r2SCAN run on Ga2NP (space group Pmm2) finished: volume of the conventional unit cell (12 atoms) = 184.3 Å³
PBE run on Co4Fe2AlGe (space group P4/nmm) finished: volume of the conventional unit cell = 187.2 Å³, number of formula units Z = 2
vdW-DF3-opt2 run on Ag2NiAl4 (space group R-3m) finished: volume of the conventional unit cell (hexagonal axes, 21 atoms) = 335.3 Å³, volume per atom = 15.97 Å³
r2SCAN run on In5Pb (space group Cmmm) finished: volume of the conventional unit cell = 326.2 Å³, number of atoms in the cell = 12
r2SCAN run on Bi4AuTe5S3 (space group R3m) finished: volume of the conventional unit cell (hexagonal axes) = 1201 Å³, number of atoms in the cell = 39
rev-vdW-DF2 run on Lu3As2Bi (space group P-3m1) finished: volume of the conventional unit cell (Z = 1) = 149.2 Å³
SCAN run on Ti3AlC (space group Pm-3m) finished: volume of the conventional unit cell = 72.38 Å³, number of formula units Z = 1, volume per atom = 14.48 Å³
r2SCAN run on Ag5SeO6 (space group C2/m) finished: volume of the conventional unit cell (24 atoms) = 311.5 Å³, volume per atom = 12.98 Å³
MACE-MPA-0 (machine-learned potential) run on HfZrTi2O8 (space group I-4) finished: volume of the conventional unit cell = 265.1 Å³, number of formula units Z = 2, volume per atom = 11.04 Å³
r2SCAN run on Na3TbHfO5 (space group P21/c) finished: volume of the conventional unit cell = 513.6 Å³, number of formula units Z = 4
rev-vdW-DF2 run on Mg3GeO4 (space group Cm) finished: volume of the conventional unit cell (16 atoms) = 173.8 Å³
r2SCAN run on BaCaSnO4 (space group Cmcm) finished: volume of the conventional unit cell (28 atoms) = 423.3 Å³